Simulation summary

DD-RSH-CAM run on RbDyS2 (rubidium dysprosium sulfide) (space group R-3m, #166), iron-on-dysprosium substitution (remark: 4f levels left out) finished: transition level above valence band (+3/0) = 0.33 eV, transition level below conduction band (+3/0) = 3.62 eV, transition level above valence band (0/-1) = 1.93 eV, transition level below conduction band (0/-1) = 2.02 eV
r²SCAN + SOC run on LiBiO2 (space group Ibam), holes finished: Seebeck coefficient at 600 K (doping 1e+18 per cm³) = 682 μV/K, Seebeck coefficient at 600 K (doping 1e+19 per cm³) = 483 μV/K, Seebeck coefficient at 600 K (doping 1e+20 per cm³) = 286 μV/K, Seebeck coefficient at 600 K (doping 1e+21 per cm³) = 96 μV/K
hybrid DFT (HSE06) run on iron(III) oxide (space group I212121, #24) finished: formation energy = -1.73 eV per atom [experiment: Fe2O3 (α, R-3c): formation enthalpy -824.2 kJ/mol (298 K)]
r²SCAN+D3(BJ) run on FrKCl2 (francium potassium chloride) (space group R-3m, #166) finished: volume = 36.9 Å³ per atom
r²SCAN + SOC run on CrN2 (space group P-6m2), holes (remark: The undoped crystal's own electrons and holes change the coefficient by 10 μV/K or more up to 10¹⁸ per cm³ at 600 K and up to 10¹⁹ at 900 K, and the second set's often at heavier doping and lower temperature too. Those values hang on the gap, and on giving electrons and holes the same relaxation time. r2SCAN usually makes a gap too narrow. HSE06 gives these bands a gap of 0.47 eV) finished: Seebeck coefficient at 900 K (doping 1e+18 per cm³) = 164 μV/K, Seebeck coefficient at 900 K (doping 1e+19 per cm³) = 307 μV/K, Seebeck coefficient at 900 K (doping 1e+20 per cm³) = 260 μV/K, Seebeck coefficient at 900 K (doping 1e+21 per cm³) = 119 μV/K
r²SCAN with HSE06 band edges run on Li4TaNb3O12 (lithium tantalum niobium oxide) (space group R3, #146), oxygen-site vacancy, 9b site (0.01, 0.38, 0.47) (remark: further charges may be stable) finished: emission width at 300 K (hole capture at charge +1) = 0.68 eV
r²SCAN+rVV10 run on Cs3Tb2YSe6 (cesium terbium yttrium selenide) (space group C2/m, #12) finished: mean electron effective mass = 0.47 electron masses
DFT (r2SCAN) run on Ba-Ag-In compound Ba2Ag5In5 (space group Pmmm, #47) finished: reflectance (450 nm) = 61 %, reflectance (550 nm) = 67 %, reflectance (633 nm) = 66 %, reflectance (650 nm) = 65 %
HSE06 + SOC run on Cs2Zn3S4 (space group Ibam), electrons finished: Seebeck coefficient at 300 K (doping 1e+18 per cm³) = -340 μV/K, Seebeck coefficient at 300 K (doping 1e+19 per cm³) = -169 μV/K
DFT (r2SCAN) run on CsNa2Cu3P2 (cesium sodium copper phosphide) (space group R-3m, #166) finished: mean Bader basin volume (Cs) = 39.4 Å³, mean Bader basin volume (Na) = 10.4 Å³, mean Bader basin volume (Cu) = 17.7 Å³, mean Bader basin volume (P) = 34.2 Å³
DFT (r2SCAN) run on Mo-Ni-Au compound MoNi2Au (space group P4/mmm, #123) finished: interband ε2 (3 eV) = 20, interband ε2 (5 eV) = 6.6
hybrid DFT (HSE06) run on B2 ruthenium aluminide, (110) biaxial strain, ε = +0.75% (remark: without LO-TO splitting) finished: highest zone-center phonon frequency = 319 cm⁻¹